r²SCAN predicts that the (110) surface of La3AuS6 (P-1) (7.1 Å film) has a surface electron affinity (EA) of 4.39 eV.
r²SCAN gives a (001)-cut slab of KHgSe (about 7 Å thick (on the ordered crystal's own axes)) an electron affinity (EA) of 2.14 eV.
r2SCAN+D3(BJ) predicts that the (11-20) surface of AgInSe2 (R3m) (6.5 Å film) has a surface electron affinity (EA) of 4.56 eV.
HSE06 gives the (001) surface of TeSe2 (C2/m) (ending in half a plane of Te over Se, from the bulk band edges) a surface electron affinity (EA) of 3.67 eV.
r²SCAN predicts that the (110) facet of CdSiAsP (I212121, #24) (P termination above CdSi, from the bulk band edges) has a surface electron affinity (EA) of 3.86 eV.
PBEsol+D3 predicts that the (010) facet of Mg2HgS3 (Fdd2, #43) (18.2 Å film) has a surface electron affinity (EA) of 4.30 eV.
HSE06 gives the (10-10) surface of Mn2Fe(CN)6 (P-31m) (ending in 2 N over Mn, from the bulk band edges) a surface electron affinity (EA) of 2.05 eV.
r²SCAN gives the (110) surface of UFe4P12 (Im-3) (ending in half a plane of P over P, from the bulk band edges) a surface electron affinity (EA) of 5.03 eV.
TASK predicts that the (110) facet of AgSnSb (F-43m, #216) (7.1 Å film) has a surface electron affinity (EA) of 3.97 eV.
HSE06 gives the (010) facet of SrTaF7 (P21/m, #11) (F termination above F and SrTaF3, from the bulk band edges) a surface electron affinity (EA) of 3.20 eV.
HSE06 predicts that the (10-1) facet of Rb2AgAsS4 (P-1, #2) (Ag termination above Rb2S2, from the bulk band edges) has a surface electron affinity (EA) of 2.59 eV.
HSE06 gives the (101) surface of Zr2Ni2InSb (I-42d) (ending in Ni over ZrSb, from the bulk band edges) a surface electron affinity (EA) of 3.67 eV.
r2SCAN+rVV10 gives the (001) facet of BaLaAgSe2S (Cmcm, #63) (a half layer of BaAgS termination above Se, from the bulk band edges) a surface electron affinity (EA) of 2.90 eV.
r²SCAN predicts that the (001) surface of Bi3NbO7 (P-1) (ending in half a plane of Bi over O, Bi and O, from the bulk band edges) has a surface electron affinity (EA) of 2.47 eV.
HSE06 predicts that the (10-10) surface of hexagonal Na3P (P63/mmc) (ending in half a plane of Na over Na2P, from the bulk band edges) has a surface electron affinity (EA) of 1.83 eV.
r²SCAN predicts that the (001) facet of monoclinic Ga2O3 (O termination above Ga, from the bulk band edges) has a surface electron affinity (EA) of 5.33 eV. As measured, Ga2O3 (C2/m) has a surface electron affinity of 4 eV (approximate).
PBEsol predicts that the (100) surface of MgCd2Hg2S5 (Imm2) (6.2 Å film) has a surface electron affinity (EA) of 4.38 eV.
r2SCAN+U gives the (021) surface of SrW2O6 (C2/m) (ending in O over O and W, from the bulk band edges) a surface electron affinity (EA) of 3.15 eV.
HSE06 predicts that the (100) facet of Mg2GeS4 (Pnma, #62) (Mg termination above 2 S, from the bulk band edges) has a surface electron affinity (EA) of 4.14 eV.
r²SCAN gives the (010) facet of Cu3Sn(PO4)4 (Pm, #6) (2 O termination above CuSnP2O4, from the bulk band edges) a surface electron affinity (EA) of 7.58 eV.
r²SCAN predicts that the (110) facet of TaPtAl (F-43m, #216) (TaPtAl termination above TaPtAl, from the bulk band edges) has a surface electron affinity (EA) of 4.10 eV.
HSE06 predicts that the (11-1) surface of ZnGa2VO6 (C2/c) (ending in ZnO over Ga, from the bulk band edges) has a surface electron affinity (EA) of 4.43 eV.
r²SCAN gives the (01-12) facet of Ca2Hf7O16 (R-3, #148) (O termination above O and Hf, from the bulk band edges) a surface electron affinity (EA) of 1.46 eV.
LDA predicts that a 2D sheet of GaAlSeS (two layers, parallel, Se over S) (remark: doubtful) has an electron affinity (EA) of 3.64 eV.
r2SCAN+rVV10 predicts that the (011) surface of HgC4N3H5Cl2 (P21/m) (ending in H (out of NH2) over HCl (out of HCl2), 2 C (out of C3N), HgCNH (out of HgC2N2H2), CN (out of C3N), 2 Cl (out of HCl2), NH (out of NH2) and H, from the bulk band edges) has a surface electron affinity (EA) of 3.01 eV.
r2SCAN+U gives the (110) facet of Bi3FeO6 (Cmc21, #36) (O termination above Bi, O and Fe, from the bulk band edges) a surface electron affinity (EA) of 3.20 eV.
HSE06 predicts that the (010) facet of johannsenite (CaMnSi2O6) (2 O termination above Ca, from the bulk band edges) has a surface electron affinity (EA) of 1.72 eV.
r2SCAN+U predicts that the (11-22) facet of Fe2(SeO3)3 (P63/m, #176) (O (out of SeO) termination above 2 O (out of 3 O), SeO, 2 Fe (out of Fe2SeO), SeO (out of Fe2SeO), O (out of 3 O), Se (out of SeO) and O, from the bulk band edges) has a surface electron affinity (EA) of 4.24 eV.
r²SCAN predicts that the (11-20) facet of GaF3 (R-3c, #167) (2 F termination above F, from the bulk band edges) has a surface electron affinity (EA) of 6.13 eV.
HSE06 predicts that the (110) facet of Sc2WO6 (P42/mnm, #136) (O termination above 2 O, from the bulk band edges) has a surface electron affinity (EA) of 4.30 eV.
r2SCAN+rVV10 gives the (100) facet of CuIn2PSe2 (I-4m2, #119) (CuIn2PSe2 termination above CuIn2PSe2, from the bulk band edges) a surface electron affinity (EA) of 4.72 eV.
r²SCAN predicts that the (110) surface of Y2P4O13 (C2221) (ending in O (out of YPO2) over O, YPO (out of YPO2) and O, from the bulk band edges) has a surface electron affinity (EA) of 2.15 eV.